[r2SCAN+rVV10] AuSeO4 (P-1), at 300 K: median group velocity of heat-carrying phonons = 1.7 km/s
[r2SCAN+rVV10] ordered Sn0.25Ge0.75S (Pm, #6), 300 K: median heat-carrier speed in the least thermally conductive direction = 1.6 km/s, median relaxation time of heat-carrying phonons along the lowest-κ direction = 31 ps
[DFT (r2SCAN)] Cs2AlP3O10 (P21/c, #14), 300 K: median heat-carrier speed in the least thermally conductive direction = 1.3 km/s, median relaxation time of heat-carrying phonons along the lowest-κ direction = 7.8 ps
[DFT (r2SCAN)] lanthanum dioxide carbonate (La2O2(CO3)) (C2/c, #15), 300 K: median group velocity of heat-carrying phonons = 2.9 km/s
[r2SCAN+rVV10] SiSe (Cmc21), at 600 K: median heat-carrier speed in the most thermally conductive direction = 3.0 km/s, median lifetime of heat-carrying phonons along the direction of highest thermal conductivity = 5.5 ps
[r2SCAN+rVV10] Mg3Si4O10(OH)2 (P-1), at 300 K: median heat-carrier speed in the most thermally conductive direction = 4.0 km/s
[DFT (r2SCAN)] ThAgPO (P4/nmm, #129), 300 K (remark: These force constants put the top of the spectrum at 499 cm⁻¹, where frozen waves give 563, so the fit is doubtful): median heat-carrier speed in the most thermally conductive direction = 1.8 km/s, median lifetime of heat-carrying phonons along the direction of highest thermal conductivity = 6.0 ps
[r2SCAN+U] AgFe(SeO4)2 (C2/m, #12), 300 K: median heat-carrier speed in the most thermally conductive direction = 1.8 km/s
[DFT (r2SCAN)] BaBiO2Cl (Cmcm, #63), 600 K: median heat-carrier speed in the least thermally conductive direction = 1.3 km/s, median relaxation time of heat-carrying phonons along the lowest-κ direction = 10 ps
[r2SCAN+rVV10] BiAlO3 (R-3, #148), 300 K: median heat-carrier speed in the most thermally conductive direction = 2.2 km/s, median lifetime of heat-carrying phonons along the direction of highest thermal conductivity = 28 ps
[r2SCAN+rVV10] InSe3 (P1, #1), 600 K: median heat-carrier speed in the least thermally conductive direction = 1.0 km/s, median relaxation time of heat-carrying phonons along the lowest-κ direction = 11 ps
[r2SCAN+rVV10] AgAuS2 (C2/m), at 600 K: median heat-carrier speed in the most thermally conductive direction = 1.8 km/s, median lifetime of heat-carrying phonons along the direction of highest thermal conductivity = 1.9 ps
[DFT (r2SCAN)] YWN3 (Ama2, #40), 600 K: median heat-carrier speed in the least thermally conductive direction = 2.0 km/s, median relaxation time of heat-carrying phonons along the lowest-κ direction = 5.3 ps
[DFT (r2SCAN)] SmCrS3 (Pnma), at 300 K: median heat-carrier speed in the least thermally conductive direction = 2.0 km/s, median relaxation time of heat-carrying phonons along the lowest-κ direction = 15 ps
[r2SCAN+U] Cr2VO5 (I41/amd), at 600 K: median heat-carrier speed in the least thermally conductive direction = 2.8 km/s, median relaxation time of heat-carrying phonons along the lowest-κ direction = 5.5 ps
[r2SCAN+rVV10] RbNdTe4 (P4/nbm, #125), 300 K: median heat-carrier speed in the least thermally conductive direction = 0.91 km/s, median relaxation time of heat-carrying phonons along the lowest-κ direction = 14 ps
[DFT (r2SCAN)] HoAsSe (Pnma, #62), 300 K: median heat-carrier speed in the most thermally conductive direction = 1.6 km/s, median lifetime of heat-carrying phonons along the direction of highest thermal conductivity = 9.6 ps
[DFT (r2SCAN)] Sr2FeCrAsO3 (P4/nmm, #129), 600 K: median heat-carrier speed in the least thermally conductive direction = 2.2 km/s, median relaxation time of heat-carrying phonons along the lowest-κ direction = 14 ps
[r2SCAN+rVV10] PtGeS4 (C2/m), at 300 K: median heat-carrier speed in the least thermally conductive direction = 1.5 km/s, median relaxation time of heat-carrying phonons along the lowest-κ direction = 100 ps
[DFT (r2SCAN)] SrBi3CuS6 (Pmc21), at 300 K: median heat-carrier speed in the most thermally conductive direction = 1.3 km/s, median lifetime of heat-carrying phonons along the direction of highest thermal conductivity = 5.6 ps
[DFT (r2SCAN)] K3LiIrO4 (C2/c, #15), 300 K: median heat-carrier speed in the least thermally conductive direction = 1.7 km/s, median relaxation time of heat-carrying phonons along the lowest-κ direction = 4.6 ps
[DFT (r2SCAN)] GaPO3S (P1, #1), 300 K: median group velocity of heat-carrying phonons = 2.9 km/s
[DFT (r2SCAN)] RbLuO2 (R-3m, #166), 600 K: median heat-carrier speed in the least thermally conductive direction = 1.7 km/s, median relaxation time of heat-carrying phonons along the lowest-κ direction = 5.3 ps
[r2SCAN+U] AgMgCrF6 (P-31c, #163), 600 K: median heat-carrier speed in the most thermally conductive direction = 1.6 km/s, median lifetime of heat-carrying phonons along the direction of highest thermal conductivity = 1.5 ps
[DFT (r2SCAN)] defect wurtzite C2HN3, 300 K: median group velocity of heat-carrying phonons = 8.4 km/s
[DFT (r2SCAN)] Ce2(CN2)NCl (Cmmm, #65), 600 K: median group velocity of heat-carrying phonons = 2.3 km/s
[r2SCAN+rVV10] SrAl2Se2S2 (Cccm), at 600 K: median heat-carrier speed in the most thermally conductive direction = 1.8 km/s, median lifetime of heat-carrying phonons along the direction of highest thermal conductivity = 3.8 ps
[r2SCAN+rVV10] Sm3Au3Bi4 (I-43d, #220), 300 K: median group velocity of heat-carrying phonons = 1.6 km/s
[r2SCAN+rVV10] BiScTe3 (R3m), at 600 K: median heat-carrier speed in the least thermally conductive direction = 1.1 km/s, median relaxation time of heat-carrying phonons along the lowest-κ direction = 41 ps
[r2SCAN+rVV10] CoInTiS3 (P21/m, #11), 300 K: median heat-carrier speed in the least thermally conductive direction = 1.6 km/s, median relaxation time of heat-carrying phonons along the lowest-κ direction = 26 ps
[r2SCAN+rVV10] ScSb3Te6 (R-3m, #166), 300 K: median heat-carrier speed in the least thermally conductive direction = 1.2 km/s, median relaxation time of heat-carrying phonons along the lowest-κ direction = 68 ps
[DFT (r2SCAN)] BaB2S4 (P21/c, #14), 600 K: median heat-carrier speed in the most thermally conductive direction = 1.8 km/s, median lifetime of heat-carrying phonons along the direction of highest thermal conductivity = 5.8 ps